crystal	space group	system	functional	remark	result
rhombohedral GaAgS$_{2}$	R$\bar{3}$m	sheared by +1.5% between the [11$\bar{2}$0] and [1$\bar{1}$00] axes	HISS	doubtful	mean electron effective mass 0.32 m_e
trigonal RbScSe$_{2}$O$_{8}$	P$\bar{3}$	-	r2SCAN	-	field gradient Vzz (Rb) 3.89 ×10²¹ V/m²; field gradient's asymmetry (Rb) 0.00; quadrupole coupling size (Rb) 12.6 MHz; highest NQR line (Rb) 6.28 MHz; field gradient Vzz (Sc) -0.81 ×10²¹ V/m²; field gradient's asymmetry (Sc) 0.00
orthorhombic AlZn$_{2}$AgLa	Imm2	-	r2SCAN	-	field gradient Vzz (La) 5.85 ×10²¹ V/m²; field gradient's asymmetry (La) 0.31; quadrupole coupling size (La) 29.1 MHz; highest NQR line (La) 6.18 MHz; field gradient Vzz (Ag) -1.38 ×10²¹ V/m²; field gradient's asymmetry (Ag) 0.27
orthorhombic Be$_{2}$CdSe$_{3}$	Fdd2	native selenium interstitial (Se$_{i}$), at the chemical potential limit most favorable to the defect	r2SCAN with HSE06 band edges	-	formation energy with Fermi level in mid gap 2.30 eV
NaCl-type MgSe	-	electrons in the conduction band	r2SCAN + SOC	-	Seebeck coefficient at 600 K (doping 1e+18 per cm³) -529 μV/K; Seebeck coefficient at 600 K (doping 1e+19 per cm³) -333 μV/K; Seebeck coefficient at 600 K (doping 1e+20 per cm³) -152 μV/K; Seebeck coefficient at 600 K (doping 1e+21 per cm³) -43 μV/K
Ni8Ir2Ga	C2/m	-	r2SCAN	-	electrons per atom (filled shells, Ga 4p) 2.7; band centre from the Fermi level (filled shells, Ga 4p) -4.34 eV
SrZn$_{2}$P$_{2}$(0001)/KPrS$_{2}$(0001)	-	-	r2SCAN+rVV10	-	work of separation 0.350 J/m²; shortest distance across 3.29 Å; interface dipole 1.83 eV
orthorhombic BaP$_{10}$	Cmc2$_{1}$	nitrogen at the phosphorus position (NP), 4a site, fractional coordinates 0, 0.19, 0.58, growth limit where the defect forms most readily	r2SCAN with HSE06 band edges	-	formation energy with Fermi level at valence band top (charge +2) 1.90 eV; formation energy with Fermi level at valence band top (charge +1) 1.46 eV; formation energy with Fermi level at valence band top (charge 0) 1.25 eV; formation energy with Fermi level at valence band top (charge -2) 5.95 eV
monoclinic ScAs$_{3}$O$_{9}$	Cc	electrons in the conduction band	r2SCAN + SOC	-	highest power factor over relaxation time (300 K) 3.2 ×10¹⁰ W/(m K² s); highest power factor over relaxation time (600 K) 8.2 ×10¹⁰ W/(m K² s); highest power factor over relaxation time (900 K) 13 ×10¹⁰ W/(m K² s)
orthorhombic Ag$_{3}$Te$_{2}$S	Cmcm	-	r2SCAN+rVV10	-	plasma frequency 2.75 eV; rms Fermi velocity 5.16 ×10⁵ m/s; resistivity times mean free path 34.8 ×10⁻¹⁶ Ω m²; lowest plasma frequency 1.16 eV; highest plasma frequency 3.82 eV; resistivity times mean free path along best axis 18.5 ×10⁻¹⁶ Ω m²
monoclinic TcCe$_{3}$I$_{3}$	P2$_{1}$/m	-	r2SCAN+rVV10	-	net magnetic moment 0.47 μB/atom
tetragonal NbO$_{2}$	I4$_{1}$/a	hydrogen in an interstitial position (H$_{i}$), at the chemical potential limit most favorable to the defect	r2SCAN with HSE06 band edges	-	formation energy with Fermi level at valence band top (charge +1) 0.59 eV; formation energy with Fermi level at valence band top (charge -1) 2.71 eV
monoclinic RuBi$_{2}$O$_{5}$	P2$_{1}$/c	-	r2SCAN	-	nearest neighbours (Ru–O) 1.92 Å; nearest neighbours (Bi–O) 2.14 Å
monoclinic PdLa$_{6}$Se$_{5}$	C2/m	-	r2SCAN+rVV10	-	daylight through a 10 nm film 69 %; width of hyperbolic range 0.00 eV; mean interband ε2 from 800 to 2500 nm 30
trigonal CdLiKO$_{2}$	P3m1	-	MACE-MPA-0 (machine-learned potential)	without LO-TO splitting	highest zone-center phonon frequency 474 cm-1
orthorhombic GaInZnSc	Pmmm	-	r2SCAN	-	absorption of a small sphere in water (400 to 700 nm) 12 μm²/μm³; absorption of a small sphere in water (700 to 1350 nm) 3.5 μm²/μm³